First-principles data

According to DFT-PBEsol, BiTlLi2Cl6 in No. 225 has a unit cell volume of 1402 Å³, a number of formula units Z of 4 and a volume per atom of 35.05 Å³.